With HSE06+BSE, we obtain for Ag2 B1 O4 Sc1 (space group I-4) a binding energy of the first direct exciton of 0.466 eV and an EX (lowest bright state) of 2.396 eV.
Calculations on Al2 Ta3 Zr1 (space group Fmm2) (at the lattice parameters of ZrTa3Ga2) with DFT-HSE06 yield a mean density of states in a window of roughly ±0.2 eV centred on EF of 0.362 states/eV per atom.
With DFT-r2SCAN, we obtain for CuIn3Ga3Ge2 (space group P-62m) a 3d-projected electron count per Cu site in the occupied bands of 9.7, a centroid of the occupied Cu 3d PDOS (EF = 0) of -3.65 eV, a 5s-projected electron count per In site in the occupied bands of 1.3, a centroid of the occupied In 5s PDOS (EF = 0) of -4.47 eV, a 5p-projected electron count per In site in the occupied bands of 1.6 and a centroid of the occupied In 5p PDOS (EF = 0) of -4.45 eV.
Calculations on La3Ag9Ga2 (space group Immm) with DFT-r2SCAN yield a hyperbolic spectral bandwidth Δ(ħω) of 0.00 eV and an average imaginary part of the interband relative permittivity (800–2500 nm) of 50.
Calculations on Ag2 Pd5 U1 (space group I4/mmm) with DFT-r2SCAN yield a rigidity modulus of 45 GPa and a Young's modulus of 123 GPa.
Calculations on Ag3 F12 Na4 Rb1 (space group Im-3) with DFT-r2SCAN yield a first-neighbor distance r(Ag–F) of 2.03 Å, a first-neighbor distance r(Na–F) of 2.26 Å and a first-neighbor distance r(Rb–F) of 3.02 Å.
Calculations on Na1 P2 S6 Tb1 (space group P-1) with r2SCAN shifted to the HSE06 gap yield a long-wavelength limit of the optical refractive index n∞ of 2.28, a high-frequency dielectric constant of 5.22, a n at 589 nm of 2.39, a long-wavelength Δn of 0.203, a double refraction for 589 nm light of 0.225 and an Abbe value of 18.
Calculations on B2NP (space group Pmc21) with DFT-PBEsol yield a minimum optical phonon frequency ω_min at the Γ point (imaginary modes negative) of 242.6 cm-1.
With DFT-r2SCAN, we obtain for PdIr2F9 (space group P321) (at 300 K) a size of cubic forces relative to harmonic forces in per cent for classical thermal motion of 18, a percent of heat-carrying phonon scattering due to four-phonon processes of 14 and a percent of lattice heat conduction due to interband phonon tunneling of 8.
Calculations on an InVO4 (011) (Cmcm)/PbTiO3 (100) (Pm-3m) junction with r2SCAN+rVV10 with HSE06 band edges yield a valence band offset (film relative to the substrate) of -1.92 eV and a conduction band offset (film relative to the substrate) of 0.0212 eV.
Calculations on Ag3 Bi8 Sr4 (space group P-4m2) with r2SCAN+rVV10 yield a cell volume per atom of 30.4 Å^3/atom.
With DFT-HSE06, we obtain for Al vacancy in InAl2As3 (space group Cc) (site 4a at 0.0 0.25 0.5) (remark: further charges may be stable) a (-2/+1) thermodynamic transition level above the valence band edge of 1.04 eV, a (-2/+1) thermodynamic transition level below the conduction band edge of 1.00 eV, a (-3/-2) thermodynamic transition level above the valence band edge of 1.15 eV and a (-3/-2) thermodynamic transition level below the conduction band edge of 0.89 eV.
Calculations on thallium bismuth telluride (space group R-3m) (carriers: electrons) with HSE06 with spin-orbit coupling where it matters, over all directions yield an electron effective mass m* of 0.15 mₑ.
With HSE06+SOC, we obtain for electrons in the conduction band of BABF (space group P-62c) a thermopower at 600 K for a doping level of 1e+18 cm⁻³ of -480 uV/K, a thermopower at 600 K for a doping level of 1e+19 cm⁻³ of -284 uV/K and a thermopower at 600 K for a doping level of 1e+20 cm⁻³ of -114 uV/K.
With DFT-r2SCAN, we obtain for Cu1 La2 Pd4 Sb3 (space group P-4m2) a real part ε1 of the complex permittivity for 633 nm light of 3.7 and an imaginary part of the dielectric constant at a wavelength of 633 nm of 13.
With DFT-r2SCAN, we obtain for Ir1 O6 Sr1 Ti1 (space group P312) a hole effective mass mh* in the (001) plane of 13 mₑ and an effective hole mass along the crystallographic c axis of 11 mₑ.